* AlB2-type TiB₂: rev-vdW-DF2 cell volume (3 atoms) 25.49 Å³
* PtAg₂ (I4/mmm): PET-MAD-S 1.6 (machine-learned potential) unit cell volume 99.69 Å³, number of atoms in the cell 6
* SrAl₂ZrO₆ (R32): DFT-r2SCAN conventional cell volume (hexagonal axes, 30 atoms) 306.5 Å³, volume per atom 10.22 Å³
* Ag₂Ga₂TeSe₃ (C2): DFT-r2SCAN unit cell volume 420.1 Å³, number of formula units Z 2
* Ti2RuO5 (Pmmm): r2SCAN+U volume of the conventional unit cell (16 atoms) 221.9 Å³
* tetragonal SiS2 (I-42d): DFT (LDA) unit cell volume 248.6 Å³, number of atoms in the cell 12
* LaPt₂Cd₂ (I4/mmm): MS-PBEl cell volume V (10 atoms) 218.2 Å³
* PoSe₂ (R3̄m): rev-vdW-DF2 volume of the conventional unit cell (hexagonal axes) 526.9 Å³, number of atoms in the cell 18, volume per atom 29.27 Å³
* In₄GaSb₃As₂ (Cm): DFT-PBEsol unit cell volume 610.5 Å³, number of formula units Z 2
* Rh4CuNiAl6 (C2/m): DFT-r2SCAN cell volume 311.9 Å³, number of atoms in the cell 24
* NaBa₁₅Sn₈Te₂₄ (P1): HSEsol unit cell volume 1863 Å³, number of formula units Z 1
* ReAl₁₅C₈ (P3m1): DFT-r2SCAN unit cell volume (Z = 1) 313.7 Å³, volume per atom 13.07 Å³
* PdPt₃Sn₈ (Pm3̄m): TM cell volume (12 atoms) 267.2 Å³
* Hg₃Ag (Cmmm): r2SCAN+SOC conventional cell volume 175.0 Å³, number of atoms in the cell 8
* Sn₅SiC₄ (Cm): DFT-r2SCAN volume of the conventional unit cell 346.7 Å³, number of atoms in the cell 20, volume per atom 17.33 Å³
* LaHf₂Os₂ (I4/mmm): DFT-r2SCAN volume of the unit cell 223.6 Å³, number of formula units Z 2